First-principles data

We ran r2SCAN on FeRuTe4 in P2/m and found that its rms displacement at 298 K (Fe, a) is 0.061 Å, its rms displacement at 298 K (Fe, b) is 0.064 Å, its rms displacement at 298 K (Fe, c) is 0.059 Å, its rms displacement at 298 K (Ru, a) is 0.057 Å, its rms displacement at 298 K (Ru, b) is 0.058 Å and its rms displacement at 298 K (Ru, c) is 0.056 Å.
We ran DD-r²SCANH on wurtzite cadmium sulfide in P6_3mc (+1% [1-100] uniaxial strain, lateral dimensions fixed) and found that its calculated smallest direct gap is 2.508 eV. Experimentally, unstrained CdS (P63mc) has a band gap of 2.4 eV (295 K).